1. rhombohedral Y4ScIn2 (space group R-3m, No. 166): r²SCAN Y 4d orbital occupancy per atom 2.1, DOS-weighted average of E − E_F over occupied Y 4d states -1.29 eV, Sc 3d orbital occupancy per atom 1.7, DOS-weighted average of E − E_F over occupied Sc 3d states -0.97 eV, In 5s orbital occupancy per atom 1.2, DOS-weighted average of E − E_F over occupied In 5s states -5.84 eV
2. monoclinic Ag(O2)F2 (space group C2/m, No. 12): r²SCAN+rVV10 Ag 4d orbital occupancy per atom 9.3, occupied Ag 4d band center relative to the valence band maximum -2.79 eV, O 2p orbital occupancy per atom 3.7, occupied O 2p band center relative to the valence band maximum -4.78 eV, F 2p orbital occupancy per atom 5.6, occupied F 2p band center relative to the valence band maximum -3.61 eV
3. monoclinic InIr2O6 (space group P2_1/m, No. 11): r²SCAN O 2p orbital occupancy per atom 4.8, occupied O 2p band center relative to the valence band maximum -4.40 eV
4. Y3Ni2Cu4 (space group C2/m): r²SCAN Y 4d orbital occupancy per atom 2.2, DOS-weighted average of E − E_F over occupied Y 4d states -2.44 eV, Ni 3d orbital occupancy per atom 8.9, DOS-weighted average of E − E_F over occupied Ni 3d states -1.65 eV, Cu 3d orbital occupancy per atom 9.7, DOS-weighted average of E − E_F over occupied Cu 3d states -3.32 eV
5. tetragonal LaIn2Pb (space group P4/mmm, No. 123): r²SCAN La 5d orbital occupancy per atom 2.4, DOS-weighted average of E − E_F over occupied La 5d states -2.23 eV, La 4f orbital occupancy per atom 0.2, DOS-weighted average of E − E_F over occupied La 4f states -1.15 eV, In 5s orbital occupancy per atom 1.2, DOS-weighted average of E − E_F over occupied In 5s states -5.09 eV
6. tetragonal Ce8Gd2O19 (space group P-4m2, No. 115): r²SCAN Ce 5d orbital occupancy per atom 1.3, occupied Ce 5d band center relative to the valence band maximum -2.66 eV, Ce 4f orbital occupancy per atom 0.9, occupied Ce 4f band center relative to the valence band maximum -1.14 eV, Gd 5d orbital occupancy per atom 1.2, occupied Gd 5d band center relative to the valence band maximum -2.19 eV
7. CsAu(NH3) (space group C2/c): r²SCAN H 1s orbital occupancy per atom 0.5, occupied H 1s band center relative to the valence band maximum -8.77 eV
8. tetragonal Y2RhPt3Ge4 (space group P-4m2, No. 115): r²SCAN Ge 4s orbital occupancy per atom 1.4, DOS-weighted average of E − E_F over occupied Ge 4s states -9.49 eV, Ge 4p orbital occupancy per atom 2.9, DOS-weighted average of E − E_F over occupied Ge 4p states -4.18 eV
9. Rb3NaCu2P2 (space group Pm): r²SCAN+rVV10 Rb 4p orbital occupancy per atom 6.0, occupied Rb 4p band center relative to the valence band maximum -12.16 eV, Cu 3d orbital occupancy per atom 9.8, occupied Cu 3d band center relative to the valence band maximum -2.17 eV, P 3p orbital occupancy per atom 4.6, occupied P 3p band center relative to the valence band maximum -1.69 eV
10. monoclinic Pb2UTeO8 (space group P2_1/c, No. 14): r²SCAN Pb 6s orbital occupancy per atom 1.9, occupied Pb 6s band center relative to the valence band maximum -5.16 eV, Pb 6p orbital occupancy per atom 0.9, occupied Pb 6p band center relative to the valence band maximum -2.83 eV, U 6d orbital occupancy per atom 1.7, occupied U 6d band center relative to the valence band maximum -3.70 eV
11. monoclinic Tl2GaCrO6 (space group C2/m, No. 12): r²SCAN Ga 4p orbital occupancy per atom 0.7, DOS-weighted average of E − E_F over occupied Ga 4p states -5.13 eV, Cr 3d orbital occupancy per atom 4.1, DOS-weighted average of E − E_F over occupied Cr 3d states -2.13 eV, O 2p orbital occupancy per atom 4.9, DOS-weighted average of E − E_F over occupied O 2p states -3.53 eV
12. Sr2GaSnS5 (space group Cmc21): r²SCAN S 3p orbital occupancy per atom 4.9, DOS-weighted average of E − E_F over occupied S 3p states -3.16 eV